Calculated properties

[r2SCAN] NiRh2Pd2CdZn4 (space group P4/mmm): unit-cell volume = 137.9 Å³, number of formula units Z = 1
[HSE06] Lu₂Al₂GaN₅ (space group R-3m): unit-cell volume (hexagonal axes) = 316.0 Å³, number of formula units Z = 3
[r2SCAN] rhombohedral BiI₃: unit-cell volume (hexagonal axes, 24 atoms) = 1114 Å³
[r2SCAN] Sr₂EuAl (space group P4mm): unit-cell volume = 160.5 Å³, number of atoms in the cell = 4
[PBE+U] Eu₂Mn₅B₄ (space group Fmmm): unit-cell volume = 583.0 Å³, number of atoms in the cell = 44, volume per atom = 13.25 Å³
[PBEsol] Mn₆SSe₄Te (space group P3m1): unit-cell volume = 295.9 Å³, number of atoms in the cell = 12, volume per atom = 24.65 Å³
[r2SCAN] In₂Al₂NAs₃ (space group P3m1): unit-cell volume = 177.8 Å³, number of atoms in the cell = 8, volume per atom = 22.22 Å³
[HSE06+D3(BJ)] IO₂F (space group Cc) (remark: doubtful: it relaxed to a cell whose proportions differ from the given one's by over 8%): unit-cell volume (Z = 4) = 249.8 Å³
[HSE06] Ag₂AlGaS₂Te₂ (space group C2): unit-cell volume = 414.2 Å³, number of formula units Z = 2
[r2SCAN] Y₃IrCu₂Al₃ (space group P-62m): unit-cell volume (9 atoms) = 173.6 Å³
[LDA] ZrReS₂Te₂ (space group P-6m2): unit-cell volume (6 atoms) = 131.2 Å³, volume per atom = 21.87 Å³
[PBEsol] BaAgCuBi2 (space group P4/nmm): unit-cell volume = 262.3 Å³, number of formula units Z = 2, volume per atom = 26.23 Å³
[PET-OMat-S (machine-learned potential)] MgCdZn3S5 (space group R3m): unit-cell volume (hexagonal axes) = 657.7 Å³, number of atoms in the cell = 30
[r2SCAN] Al₆NP₅ (space group P3m1): unit-cell volume (Z = 1) = 225.3 Å³
[PET-OMat-S (machine-learned potential)] Fe₆Al₂O (space group Fm-3m): unit-cell volume = 508.8 Å³, number of formula units Z = 4, volume per atom = 14.13 Å³
[MACE-MPA-0+D3(BJ) (machine-learned potential)] LaAlSi₂O₇ (space group C2): unit-cell volume = 255.3 Å³, number of formula units Z = 2